First-principles data

1. lanthanum copper germanide LaCuGe3 (space group Cmmm): r²SCAN imaginary dielectric function ε_2 (interband only) at 0.5 eV 96, imaginary dielectric function ε_2 (interband only) at 0.75 eV 51, imaginary dielectric function ε_2 (interband only) at 1 eV 30, imaginary dielectric function ε_2 (interband only) at 1.25 eV 27, imaginary dielectric function ε_2 (interband only) at 1.5 eV 25, imaginary dielectric function ε_2 (interband only) at 2 eV 16
2. Ca2Rh2AsP (space group Pmc21): r²SCAN imaginary dielectric function ε_2 (interband only) at 3 eV 10, imaginary dielectric function ε_2 (interband only) at 5 eV 5.6
3. Hf-Mo-Cu compound HfMoCu (space group P4/nmm): r²SCAN imaginary dielectric function ε_2 (interband only) at 3 eV 22, imaginary dielectric function ε_2 (interband only) at 5 eV 12
4. Sc-Ni-In compound Sc3Ni2In4 (space group P-6): r²SCAN imaginary dielectric function ε_2 (interband only) at 0.5 eV 16, imaginary dielectric function ε_2 (interband only) at 0.75 eV 19, imaginary dielectric function ε_2 (interband only) at 1 eV 37, imaginary dielectric function ε_2 (interband only) at 1.25 eV 33, imaginary dielectric function ε_2 (interband only) at 1.5 eV 30, imaginary dielectric function ε_2 (interband only) at 2 eV 25
5. Ag4TeS4 (space group I4/m): r²SCAN imaginary dielectric function ε_2 (interband only) at 0.5 eV 22, imaginary dielectric function ε_2 (interband only) at 0.75 eV 9.5, imaginary dielectric function ε_2 (interband only) at 1 eV 6.1, imaginary dielectric function ε_2 (interband only) at 1.25 eV 3.6, imaginary dielectric function ε_2 (interband only) at 1.5 eV 2.5, imaginary dielectric function ε_2 (interband only) at 2 eV 2.8
6. yttrium nickel telluride Y5Ni2Te (space group I4/mcm): r²SCAN imaginary dielectric function ε_2 (interband only) at 3 eV 9.3, imaginary dielectric function ε_2 (interband only) at 5 eV 8.0
7. nickel copper zinc boride Ni3Cu3Zn2B (space group P-62m): r²SCAN imaginary dielectric function ε_2 (interband only) at 3 eV 11, imaginary dielectric function ε_2 (interband only) at 5 eV 7.0
8. Ca-Mg compound Ca3Mg11 (space group Immm): r²SCAN imaginary dielectric function ε_2 (interband only) at 3 eV 4.0, imaginary dielectric function ε_2 (interband only) at 5 eV 1.6
9. Ag-Zn-Al compound Ag5Zn4Al (space group P4/mmm): r²SCAN imaginary dielectric function ε_2 (interband only) at 0.5 eV 52, imaginary dielectric function ε_2 (interband only) at 0.75 eV 14, imaginary dielectric function ε_2 (interband only) at 1 eV 8.2, imaginary dielectric function ε_2 (interband only) at 1.25 eV 4.7, imaginary dielectric function ε_2 (interband only) at 1.5 eV 5.6, imaginary dielectric function ε_2 (interband only) at 2 eV 14
10. Co-Pt compound Co7Pt (space group Fm-3m): r²SCAN imaginary dielectric function ε_2 (interband only) at 0.5 eV 109, imaginary dielectric function ε_2 (interband only) at 0.75 eV 77, imaginary dielectric function ε_2 (interband only) at 1 eV 40, imaginary dielectric function ε_2 (interband only) at 1.25 eV 31, imaginary dielectric function ε_2 (interband only) at 1.5 eV 23, imaginary dielectric function ε_2 (interband only) at 2 eV 20
11. LaAg2Sn (space group P63/mmc): r²SCAN imaginary dielectric function ε_2 (interband only) at 0.5 eV 45, imaginary dielectric function ε_2 (interband only) at 0.75 eV 32, imaginary dielectric function ε_2 (interband only) at 1 eV 23, imaginary dielectric function ε_2 (interband only) at 1.25 eV 12, imaginary dielectric function ε_2 (interband only) at 1.5 eV 13, imaginary dielectric function ε_2 (interband only) at 2 eV 18
12. Cu-Ag compound Cu3Ag5 (space group P4mm): r²SCAN imaginary dielectric function ε_2 (interband only) at 3 eV 4.2, imaginary dielectric function ε_2 (interband only) at 5 eV 4.1
13. W-Al compound W2Al (space group P-3m1): r²SCAN imaginary dielectric function ε_2 (interband only) at 3 eV 23, imaginary dielectric function ε_2 (interband only) at 5 eV 17
14. nickel palladium sulfide Ni2PdS4 (space group Fd-3m): r²SCAN imaginary dielectric function ε_2 (interband only) at 3 eV 13, imaginary dielectric function ε_2 (interband only) at 5 eV 3.0
15. aluminum tantalum selenide AlTa4Se8 (space group F-43m): r²SCAN imaginary dielectric function ε_2 (interband only) at 3 eV 5.4, imaginary dielectric function ε_2 (interband only) at 5 eV 8.8
16. Nb-Pd-Cu compound NbPd2Cu2 (space group C2/m): r²SCAN imaginary dielectric function ε_2 (interband only) at 3 eV 22, imaginary dielectric function ε_2 (interband only) at 5 eV 8.1